Compound & Symmetry & observed & Theory & Result \\
\hline
Y4IrSn3 & Pmm2 & - & r2SCAN & distance to the convex hull 87 meV/atom; cohesive energy (E_coh) 4.98 eV/atom; DOS at E_F 0.66 per eV per atom; unrenormalized Sommerfeld coefficient γ_0 12.48 mJ/(mol K²); calculated density 7.19 g/cm³; SOC-corrected formation energy -0.805 eV/atom \\
tetragonal ThSiTe & I4/mmm & ThSiTe (tetragonal): density = 8.07 g/cm³ (powder, calculated from X-ray cell) & r2SCAN+rVV10 & distance to the convex hull 30 meV/atom; cohesive energy (E_coh) 5.58 eV/atom; DOS at E_F 0.20 per eV per atom; unrenormalized Sommerfeld coefficient γ_0 1.44 mJ/(mol K²); calculated density 8.08 g/cm³; SOC-corrected formation energy -1.021 eV/atom \\
cubic BaLaAl4 & F-43m & - & r2SCAN & distance to the convex hull 56 meV/atom; cohesive energy (E_coh) 3.75 eV/atom; DOS at E_F 0.45 per eV per atom; unrenormalized Sommerfeld coefficient γ_0 6.42 mJ/(mol K²); calculated density 4.48 g/cm³ \\
orthorhombic LaMgNi & Pmma & - & r2SCAN & distance to the convex hull 10 meV/atom; cohesive energy (E_coh) 3.65 eV/atom; DOS at E_F 0.69 per eV per atom; unrenormalized Sommerfeld coefficient γ_0 4.86 mJ/(mol K²); calculated density 5.43 g/cm³ \\
tetragonal La4Ir2Pt & I-42d & - & r2SCAN & distance to the convex hull 0.0 meV/atom; cohesive energy (E_coh) 6.01 eV/atom; DOS at E_F 0.17 per eV per atom; unrenormalized Sommerfeld coefficient γ_0 2.87 mJ/(mol K²); calculated density 10.17 g/cm³; SOC-corrected formation energy -0.871 eV/atom \\
orthorhombic PdCu14Al & Amm2 & - & r2SCAN & distance to the convex hull 35 meV/atom; cohesive energy (E_coh) 3.97 eV/atom; DOS at E_F 0.29 per eV per atom; unrenormalized Sommerfeld coefficient γ_0 10.9 mJ/(mol K²); calculated density 8.96 g/cm³ \\
orthorhombic SrRh2Si2 & Fddd & - & r2SCAN & distance to the convex hull 30 meV/atom; cohesive energy (E_coh) 5.36 eV/atom; DOS at E_F 0.33 per eV per atom; unrenormalized Sommerfeld coefficient γ_0 3.90 mJ/(mol K²); calculated density 6.05 g/cm³ \\
monoclinic Ca4Ni3C5 & C2/m & - & r2SCAN & distance to the convex hull 0.0 meV/atom; cohesive energy (E_coh) 5.29 eV/atom; DOS at E_F 0.20 per eV per atom; unrenormalized Sommerfeld coefficient γ_0 5.8 mJ/(mol K²); calculated density 3.54 g/cm³ \\
orthorhombic CoNi5 & Cmmm & - & r2SCAN & distance to the convex hull 11 meV/atom; cohesive energy (E_coh) 4.66 eV/atom; DOS at E_F 0.95 per eV per atom; unrenormalized Sommerfeld coefficient γ_0 13.44 mJ/(mol K²); calculated density 9.24 g/cm³ \\
tetragonal CaPtGaAl2 & I4mm & - & r2SCAN & distance to the convex hull 38 meV/atom; cohesive energy (E_coh) 4.38 eV/atom; DOS at E_F 0.37 per eV per atom; unrenormalized Sommerfeld coefficient γ_0 4.35 mJ/(mol K²); calculated density 6.21 g/cm³; SOC-corrected formation energy -0.815 eV/atom \\
CrPdAs & Pnma & - & r2SCAN & distance to the convex hull 17 meV/atom; cohesive energy (E_coh) 3.82 eV/atom; DOS at E_F 0.28 per eV per atom; unrenormalized Sommerfeld coefficient γ_0 1.95 mJ/(mol K²); calculated density 8.32 g/cm³ \\
trigonal LaInGa & P3m1 & - & r2SCAN & distance to the convex hull 39 meV/atom; cohesive energy (E_coh) 3.76 eV/atom; DOS at E_F 0.49 per eV per atom; unrenormalized Sommerfeld coefficient γ_0 3.45 mJ/(mol K²); calculated density 6.64 g/cm³ \\
tetragonal BaMg2Ag2 & I4/mmm & - & r2SCAN & distance to the convex hull 14 meV/atom; cohesive energy (E_coh) 2.45 eV/atom; DOS at E_F 0.50 per eV per atom; unrenormalized Sommerfeld coefficient γ_0 5.95 mJ/(mol K²); calculated density 5.02 g/cm³ \\
monoclinic Ca2La3Pd2 & C2/m & - & r2SCAN & distance to the convex hull 36 meV/atom; cohesive energy (E_coh) 3.92 eV/atom; DOS at E_F 0.73 per eV per atom; unrenormalized Sommerfeld coefficient γ_0 12.04 mJ/(mol K²); calculated density 5.28 g/cm³ \\
Ta2Se2S & P21/m & - & r2SCAN & distance to the convex hull 19 meV/atom; cohesive energy (E_coh) 5.75 eV/atom; DOS at E_F 0.34 per eV per atom; unrenormalized Sommerfeld coefficient γ_0 4.00 mJ/(mol K²); calculated density 9.38 g/cm³; SOC-corrected formation energy -0.965 eV/atom \\
orthorhombic LaSc4S6 & Cmcm & - & r2SCAN & distance to the convex hull 15 meV/atom; cohesive energy (E_coh) 5.68 eV/atom; DOS at E_F 0.36 per eV per atom; unrenormalized Sommerfeld coefficient γ_0 9.3 mJ/(mol K²); calculated density 3.88 g/cm³ \\